[r2SCAN meta-GGA] MnFePt2 [P4/mmm]: energy above hull = 15 meV/atom, cohesive energy = 5.35 eV/atom, states at Fermi level = 0.37 per eV per atom, unenhanced Sommerfeld coefficient = 3.44 mJ/(mol K²), density = 14.56 g/cm³, formation energy with spin-orbit coupling = -0.517 eV/atom
[r2SCAN, harmonic] CaGa2Sb2O7 [R32]: zero-point energy by r2SCAN = 62.4 meV per atom, vibrational entropy at 298 K by r2SCAN = 284 J/(mol K)
[PBEsol+DMFT] Co4NiCu2 [C2/m]: electronic heat capacity coefficient γ = 116.83 mJ/(mol K²)
[r2SCAN meta-GGA] Sr3Pt2Sn4 [C2/m]: energy above hull = 39 meV/atom, cohesive energy = 4.12 eV/atom, states at Fermi level = 0.25 per eV per atom, unenhanced Sommerfeld coefficient = 5.31 mJ/(mol K²), density = 7.71 g/cm³, formation energy with spin-orbit coupling = -0.790 eV/atom